First-principles data

Formula & Space group & Theory & Cell volume V [Å³] & Number of atoms in the cell \\
\hline
SiMoTa2O8 & P-4m2 & PBE & 125.8 & 12 \\